MgAl11N8As4 (Cm) (close pair) was studied in HSE12s, where its average DOS within approximately ±0.4 eV of the Fermi level equals 0.069 states/eV per atom.